Calculated properties

compound; symmetry; theory; remark; result
Cu₃Mg₂CdP₄; P4̄2m; SevenNet-0 (machine-learned potential); -; "conventional cell volume 181.3 Å³; number of atoms in the cell 10"
Hf3C2; C2/m; PBEsol; -; "conventional cell volume (Z = 2) 145.7 Å³; volume per atom 14.56 Å³"
ordered Zr₀.₅Ti₀.₅TaSi; I4mm; r²SCAN; -; "conventional cell volume 208.7 Å³; number of atoms in the cell 12"
CrSbS; P2₁3; r²SCAN+rVV10; -; conventional cell volume (Z = 4) 237.7 Å³
Sn₂Te₃; C2/m; rev-vdW-DF2; -; "conventional cell volume 316.8 Å³; number of atoms in the cell 10"
ordered In₀.₇₅Ga₀.₂₅As₀.₇₅Sb₀.₂₅; Amm2; LDA; -; "conventional cell volume 441.1 Å³; number of atoms in the cell 16; volume per atom 27.57 Å³"
Cu₉O₂(PO₄)₄(OH)₂; P1̄; r²SCAN+U; -; "conventional cell volume (35 atoms) 376.6 Å³; volume per atom 10.76 Å³"
Y₂AgAu₃; P3̄m1; r²SCAN; -; "conventional cell volume 255.1 Å³; number of formula units Z 2"
CaO₂; Pna2₁; SevenNet-0 (machine-learned potential); -; conventional cell volume (12 atoms) 153.5 Å³
CdHg₅Te₆; P3m1; PBEsol; -; conventional cell volume (12 atoms) 414.7 Å³
CuScW₂O₈; C2/c; r²SCAN; -; conventional cell volume (Z = 4) 545.8 Å³
Sc₂AsTe; P6₃/mmc; PBEsol; -; "conventional cell volume 175.9 Å³; number of atoms in the cell 8"
MnGe; P213; PET-OMat-S (machine-learned potential); -; "conventional cell volume 109.2 Å³; number of formula units Z 4"
tau-MnAl; P4/mmm; r²SCAN; -; conventional cell volume (Z = 1) 26.91 Å³
ordered Na₀.₅K₀.₅F; R3̄m; PBEsol; -; "conventional cell volume (hexagonal axes) 184.5 Å³; number of atoms in the cell 12"
ordered Hf₀.₅Ti₀.₅NiSi; Amm2; PBEsol; -; conventional cell volume (12 atoms) 169.9 Å³
AlRhH₆; R3̄m; r²SCAN; -; "conventional cell volume (hexagonal axes) 161.0 Å³; number of formula units Z 3"
orthorhombic KCN; Pmmn; r²SCAN; -; conventional cell volume (Z = 2) 135.4 Å³
GaInBN₃; P3m1; PET-MAD-S 1.6 (machine-learned potential); -; "conventional cell volume (Z = 2) 130.6 Å³; volume per atom 10.88 Å³"
MgSiP₂; P2₁/c; r²SCAN; -; conventional cell volume (Z = 4) 312.2 Å³
TlAgCd₂Cl₈; P2/m; r²SCAN+rVV10; -; "conventional cell volume 298.0 Å³; number of formula units Z 1; volume per atom 24.83 Å³"
Y₄AuGe₈; Pmm2; r²SCAN; -; conventional cell volume (13 atoms) 274.2 Å³
V₄Mo₃Pd; P4/mmm; r²SCAN; -; conventional cell volume (8 atoms) 113.8 Å³
La2Co2PdP4; P-4m2; r²SCAN; -; "conventional cell volume 156.9 Å³; number of atoms in the cell 9; volume per atom 17.43 Å³"
Ta₄W₃; I4/mmm; r²SCAN; -; "conventional cell volume 238.1 Å³; number of atoms in the cell 14"
VAu5As; P4/mmm; PBEsol; not the ground state; "conventional cell volume 125.4 Å³; number of formula units Z 1; volume per atom 17.92 Å³"
orthorhombic Cu₃Ge; -; r²SCAN; -; "conventional cell volume 99.05 Å³; number of formula units Z 2"
NaCu₄SO₃; P3m1; PBEsol; -; conventional cell volume (Z = 1) 110.0 Å³
CoSnO₃; R3̄; r²SCAN+U; -; "conventional cell volume (hexagonal axes) 342.9 Å³; number of formula units Z 6"
IrNiGe₂; Pmc2₁; r²SCAN+rVV10; -; conventional cell volume (8 atoms) 114.6 Å³
Rb₂ZnGeS₄; I4̄2m; optB86b-vdW; -; "conventional cell volume 396.2 Å³; number of formula units Z 2"
YNi₂Ga₅; Immm; PBEsol; -; "conventional cell volume 251.8 Å³; number of atoms in the cell 16"